{"compound": "Ag2Pd3Se6", "space_group": "C2/m", "method": "DFT-r2SCAN", "enthalpy of formation [eV per atom]": -0.24}
{"compound": "K5LiO2Po", "space_group": "P4/mmm", "method": "r2SCAN+D3(BJ)-ATM", "enthalpy of formation [eV per atom]": -1.28}
{"compound": "RbIBr2", "space_group": "P63/mmc", "method": "BEEF-vdW", "remark": "doubtful: it relaxed to a cell whose proportions differ from the given one's by over 8%", "enthalpy of formation [eV per atom]": -1.16}
{"compound": "Er2LaRb3Te6", "space_group": "C2/m", "method": "r2SCAN+rVV10", "enthalpy of formation [eV per atom]": -1.66}